formula, space group, method, result
HfSi₃C₂Ge₂, "Pm, No. 6", GFN1-xTB (tight binding), unit-cell volume (Z = 1) 134.6 Å³; volume per atom 16.83 Å³
CuMg30MnO32, P4/mmm, r2SCAN+U, unit-cell volume (64 atoms) 599.0 Å³; volume per atom 9.360 Å³
MgZrCuZn, F-43m, LDA, unit-cell volume 253.4 Å³; number of atoms in the cell 16
C₈H₇BrO₂, "P1̄, No. 2", PET-OMAD-S+D3(BJ) (machine-learned potential), unit-cell volume 360.6 Å³; number of formula units Z 2
H-phase Ti₂SC, -, PBEsol, unit-cell volume 96.98 Å³; number of atoms in the cell 8
ordered BiGaTe₁.₅S₁.₅, "Pm, No. 6", r2SCAN+D3(BJ), unit-cell volume (10 atoms) 268.1 Å³
RuCoRh, "I4mm, No. 107", PET-OMat-S (machine-learned potential), unit-cell volume 77.19 Å³; number of atoms in the cell 6
Sr2MnAs2, Ibam, r2SCAN, unit-cell volume (20 atoms) 546.2 Å³
ordered Sn₀.₈Ge₀.₂Te, "R3̄m, No. 166", LDA, "unit-cell volume (hexagonal axes, 30 atoms) 882.5 Å³"
CrWPt₆, "P6̄m2, No. 187", MACE-MPA-0 (machine-learned potential), unit-cell volume (8 atoms) 121.6 Å³
In₂Ga₂BAs₅, "I4̄m2, No. 119", PET-OMAD-S (machine-learned potential), unit-cell volume (20 atoms) 454.2 Å³; volume per atom 22.71 Å³
Cs₆Pd₂Pt, "Cmcm, No. 63", PBE, unit-cell volume (36 atoms) 1545 Å³; volume per atom 42.91 Å³